{"compound": "trigonal CsScS2O8", "space_group": "P-3m1, #164", "method": "DFT-r2SCAN", "static dielectric constant": 6.9}
{"compound": "triclinic CaGe2O5", "space_group": "P-1, #2", "method": "r2SCANh", "static dielectric constant": 10.9, "experimental value": "CaGe2O5 (phase not stated): static permittivity = 10.9 (ceramic, at 10 GHz)"}